First-principles data

| crystal | space group | theory | remark | result |
|---|---|---|---|---|
| monoclinic ordered In0.75Al0.25As | Cm | DFT (PBE) | - | cell volume 451.7 Å³; number of atoms in the cell 16 |
| tetragonal RuRh2Zn | P4/mmm | mBEEF | - | unit-cell volume (4 atoms) 53.40 Å³ |
| orthorhombic YZrNi2Al | Imm2 | DFT (r2SCAN) | - | unit cell volume (Z = 2) 173.2 Å³ |
| orthorhombic Cd5BeS4Se2 | Pmm2 | DFT (PBEsol) | - | cell volume V (Z = 1) 284.5 Å³ |
| Mg2HfTiO6 | Fm-3m | DFT (r2SCAN) | - | volume of the unit cell 483.1 Å³; number of formula units Z 4; volume per atom 12.08 Å³ |
| hexagonal TaWS2Se2 | P-6m2 | PBE+D3(BJ) | - | volume of the conventional unit cell (6 atoms) 115.8 Å³ |
| Ca2Pd3 | Immm | DFT (r2SCAN) | - | volume of the unit cell (Z = 2) 209.5 Å³ |
| monoclinic Cr5Al | C2/m | DFT (PBEsol) | - | unit cell volume 139.2 Å³; number of atoms in the cell 12; volume per atom 11.60 Å³ |
| Ba2EuCaMg2 | I4/mmm | DFT (PBEsol) | not the ground state | unit cell volume (24 atoms) 948.0 Å³ |
| monoclinic Sb6Se2Te7 | Cm | rVV10 | - | cell volume V 985.2 Å³; number of atoms in the cell 30 |
| monoclinic Tb6Ni7Ga5 | Cm | DFT (PBE) | - | unit-cell volume 646.6 Å³; number of formula units Z 2 |
| tetragonal Th2Ge | I4/mcm | DFT (PBE) | - | cell volume V (12 atoms) 334.6 Å³ |